Computed values

Calculations on TiAl₅ [Cm] with PBEsol yield a unit cell volume (Z = 2) of 192.3 Å³.
With MACE-MPA-0+D3(BJ) (machine-learned potential), we obtain for RbBiZr2O6 [P4/mmm] a unit cell volume (10 atoms) of 145.2 Å³.
With r2SCAN, we obtain for Ca₂MgPd₅Ga₂ [P4/mbm] a conventional cell volume of 358.8 Å³ and a number of formula units Z of 2.
With PET-OMAD-S (machine-learned potential), we obtain for Sr2AgAuPSb [Cm] a unit cell volume (Z = 4) of 601.9 Å³ and a volume per atom of 25.08 Å³.
With r2SCAN+rVV10, we obtain for Sr2Ga2Se5 [Pbca] a conventional cell volume of 1897 Å³ and a number of formula units Z of 8.
Calculations on GaAlP2 [P-4m2] with LDA yield a unit cell volume of 80.07 Å³, a number of atoms in the cell of 4 and a volume per atom of 20.02 Å³.
Calculations on HoCu₃CrTi₃O₁₂ [P1] with r2SCAN+U yield a volume of the unit cell (Z = 1) of 215.2 Å³ and a volume per atom of 10.76 Å³.
With r2SCAN+rVV10, we obtain for beta-AgAlO₂ a cell volume (Z = 4) of 201.4 Å³.
With rVV10, we obtain for ordered InSe₀.₂₅S₀.₇₅ [Cm] a volume of the conventional unit cell (16 atoms) of 453.7 Å³.
With PBEsol, we obtain for In2PAs [Pm] a conventional cell volume (12 atoms) of 321.0 Å³.
With MACE-MPA-0 (machine-learned potential), we obtain for CdIn₄As₄O [R3m] a unit cell volume (hexagonal axes, Z = 3) of 814.4 Å³ and a volume per atom of 27.15 Å³.
With HSE06, we obtain for CuAu2AsS4 [I-42m] a unit-cell volume (16 atoms) of 334.7 Å³.
With HISS, we obtain for Co₄RuSi₅ [P4/m] a cell volume (10 atoms) of 104.3 Å³ and a volume per atom of 10.43 Å³.
With r2SCAN+rVV10, we obtain for K₃Hg [Cmcm] a cell volume V (16 atoms) of 818.9 Å³.
With PBE, we obtain for CsYAg8 [C2/m] a unit-cell volume of 563.5 Å³ and a number of atoms in the cell of 20.
With PBEsol, we obtain for SnGe2SiS8 [P-4] a unit cell volume (12 atoms) of 288.1 Å³.